{"formula": "LiPt4Si3Sr2", "sg": "P-4m2", "xc": "r2SCAN", "mass per unit volume [g/cm3]": 9.50, "ΔE vs. competing phases [meV atom⁻¹]": 19, "cohesive energy per atom [eV/atom]": 5.15, "density of states at the Fermi level [per eV per atom]": 0.51}
{"formula": "Bi4Ge3O12", "sg": "I-43d", "case": "on the r2SCAN structure", "xc": "G0W0 from PBE", "theoretical band gap E_g [eV]": 5.3, "experimental value": "band gap 4.1 eV (eulytite, 298 K, approximate value)"}
{"formula": "BrK4Sb", "sg": "C2/c", "xc": "r2SCAN+rVV10", "principal EFG component V_zz at the Sb site [×10²¹ V/m²]": 6.45, "Sb-site field-gradient asymmetry parameter": 0.25, "Sb quadrupolar coupling constant C_Q (absolute value) [MHz]": 84.7, "highest Sb NQR frequency [MHz]": 25.1, "principal EFG component V_zz at the Br site [×10²¹ V/m²]": -0.47, "Br-site field-gradient asymmetry parameter": 0.25}
{"formula": "Ba2Bi2Sr", "sg": "P-3m1", "case": "600 K", "xc": "r2SCAN+rVV10", "a-axis lattice thermal conductivity of a single 100 nm grain [W/m·K]": 0.38, "grain-interior phonon thermal conductivity parallel to b at 100 nm grain size [W/m·K]": 0.38, "κ_L along c in a single 100 nm grain [W/m·K]": 0.43}
{"formula": "BPd4", "sg": "C2/c", "xc": "r2SCAN", "elastic tensor component C46 [GPa]": -5.4}
{"formula": "As2MnSe4", "sg": "R-3m", "xc": "r2SCAN+rVV10", "cell volume per atom [Å³ per atom]": 22}
{"formula": "C2HfTa", "sg": "R-3m", "case": "dilute-limit Ca incorporation", "xc": "r2SCAN", "dilute heat of solution of Ca [eV]": 0.46, "Ca solution enthalpy at saturation [eV]": 0.94, "change in crystal volume on incorporating a single calcium impurity [Å3]": 3.9}
{"formula": "Ge2LaMnTi", "sg": "I-4m2", "xc": "PBEsol", "heat of formation [eV/atom]": -0.6}